First-principles data

| Crystal | Functional | Remark | Result | experimental value |
|---|---|---|---|---|
| 1L PtSe₂ contacted by TiC (100) | r2SCAN+rVV10 with HSE06 band edges | this method failed a lab check: a barrier's change between two contacts, against spectra | electron barrier 0.648 eV; hole barrier 1.093 eV | - |
| TaO₂ (110)/MgMoO₄ (110) contact | r2SCAN+rVV10 with HSE06 band edges | this method failed a lab check: a barrier's change between two metals on one substrate | electron barrier 0.56 eV; hole barrier 4.55 eV | - |
| Ta₅Si₃/β-Ga₂O₃ (001) Schottky contact | r2SCAN with HSE06 band edges | this method failed its lab check | electron barrier -0.04 eV; hole barrier 4.23 eV | - |
| Al (110)/Zn₃P₂ (100) contact, fit 2 | r2SCAN+rVV10 with HSE06 band edges | this method failed a lab check: a barrier's change between two metals on one substrate | electron barrier 0.750 eV; hole barrier 0.421 eV | Al on Zn3P2: Schottky barrier for holes = 0.75 eV (single crystal, 1e+17 carriers per cm³, 300 K, C-V) |
| Na on GaN(000-1) | r2SCAN with HSE06 band edges | this method failed its lab check | electron barrier 2.04 eV; hole barrier 1.12 eV | - |
| TiAl (101)/RuGa₂ (001) contact, fit 2 | r2SCAN+rVV10 with HSE06 band edges | this method failed a lab check: a barrier's change between two metals on one substrate | electron barrier 0.679 eV; hole barrier -0.0901 eV | - |
| ZrC/N-terminated diamond (001) Schottky contact | r2SCAN with HSE06 band edges | this method failed its lab check | electron barrier 3.30 eV; hole barrier 2.00 eV | - |
| MgIn on Ge(001) | r2SCAN with HSE06 band edges | this method failed its lab check | electron barrier 0.39 eV | - |